Simulation summary

compound	space group	method	result
RbNaLiTlF6	P21/c	DFT-r2SCAN	volume of the conventional unit cell 592.8 Å³; number of formula units Z 4
ordered Hg0.5Cd0.5S0.5Te0.5	P3m1, trigonal	DFT-PBEsol	volume of the conventional unit cell (4 atoms) 117.7 Å³
Ag2TiTeO6	R3, rhombohedral	DFT-PBE	volume of the conventional unit cell (hexagonal axes) 411.0 Å³; number of formula units Z 3
orthorhombic strontium hydride	-	DFT-PBEsol	volume of the conventional unit cell 171.1 Å³; number of formula units Z 4; volume per atom 14.26 Å³